Computed values

LaCu2Al2 (I4/mmm, no. 139) / r²SCAN / phonon-limited resistivity at 300 K along the best direction in r2SCAN 16.45 μΩ cm / ratio of the highest to the lowest resistivity by direction in r2SCAN 1.85 / phonon-limited resistivity at 77 K by Ziman's formula in r2SCAN 3.24 μΩ cm / rise of the phonon-limited resistivity with temperature at 300 K in r2SCAN 0.362 % per K / Drude lifetime of the electrons at 300 K in r2SCAN 9.2 fs / plasma energy in r2SCAN 5.24 eV
ScRhPd4H4 (Cmmm, no. 65) / r²SCAN / phonon-limited resistivity at 300 K along the best direction in r2SCAN 46.47 μΩ cm / ratio of the highest to the lowest resistivity by direction in r2SCAN 1.98 / phonon-limited resistivity at 77 K by Ziman's formula in r2SCAN 8.21 μΩ cm / rise of the phonon-limited resistivity with temperature at 300 K 0.421 % per K / Drude lifetime of the electrons at 300 K in r2SCAN 5.6 fs / plasma energy in r2SCAN 3.69 eV
YCuSi (P6_3/mmc, no. 194) / r²SCAN / phonon-limited resistivity at 300 K along the best direction in r2SCAN 36.49 μΩ cm / ratio of the highest to the lowest resistivity by direction in r2SCAN 2.53 / phonon-limited resistivity at 77 K by Ziman's formula in r2SCAN 6.21 μΩ cm / rise of the phonon-limited resistivity with temperature at 300 K in r2SCAN 0.37 % per K / Drude lifetime of the electrons at 300 K in r2SCAN 13.3 fs / plasma energy in r2SCAN 2.84 eV
tetragonal MoGe2 / r²SCAN / phonon-limited resistivity at 300 K along the best direction in r2SCAN 19.61 μΩ cm
half-Heusler MgCuSb (F-43m, no. 216) / r²SCAN / phonon-limited resistivity at 300 K along the best direction in r2SCAN 25.88 μΩ cm / ratio of the highest to the lowest resistivity by direction in r2SCAN 1 / phonon-limited resistivity at 77 K by Ziman's formula in r2SCAN 4.33 μΩ cm / rise of the phonon-limited resistivity with temperature at 300 K in r2SCAN 0.358 % per K / Drude lifetime of the electrons at 300 K in r2SCAN 39.6 fs / plasma energy in r2SCAN 2.18 eV
Ru2GaAl2 (I4/mmm, no. 139) / r²SCAN / phonon-limited resistivity at 300 K along the best direction in r2SCAN 7.45 μΩ cm / ratio of the highest to the lowest resistivity by direction in r2SCAN 4.98 / phonon-limited resistivity at 77 K by Ziman's formula in r2SCAN 1.32 μΩ cm / rise of the phonon-limited resistivity with temperature at 300 K in r2SCAN 0.381 % per K / Drude lifetime of the electrons at 300 K 26.0 fs / plasma energy in r2SCAN 4.30 eV